First-principles data

Calculations on trigonal Ge$_2$LaLiZn$_2$ in P$\bar{3}$m1, No. 164 with r2SCAN meta-GGA yield a highest NQR line (Ge) of 1.14 MHz.
Calculations on monoclinic CoPt$_8$V$_2$ in C2/m, No. 12 with r2SCAN meta-GGA yield a highest NQR line (Co) of 7.47 MHz.